compound  symmetry  method  HSE06 diffusion barrier for interstitial copper along the most favourable path [eV]
Mn2Sc2O7  Fd-3m  HSE06 (on a learned potential's structures, which DFT didn't relax again where its forces were small, with any size correction from that potential's own relaxations, and in HSE06's lattice)  1.795